First-principles data

We ran RPBE on Ti3ZnN (Cmcm) (compare: mixture) and found that its volume in RPBE is 14.07 Å³ per atom and its formation energy in RPBE is -0.818 eV per atom.